| crystal | theory | result |
|---|---|---|
| Ag3Sb with Zn on 2 of 6 Sb sites | r²SCAN | volume change relative to the constituent elements -5.00 %; formation energy 0.0274 eV/atom; energy relative to the lowest-energy decomposition products 0.0393 eV/atom |
| crystalline Pd3In7 | r²SCAN | volume change relative to the constituent elements -6.39 %; formation energy -448 kJ/mol; energy relative to the lowest-energy decomposition products -42 kJ/mol; tensile modulus 122 GPa; bulk elastic modulus 87 GPa; modulus of rigidity (G) 48 GPa |